Calculated properties

Rh4AuZn5 in P4/mmm was studied in DFT (r2SCAN), where its heat of formation equals -0.42 eV/atom.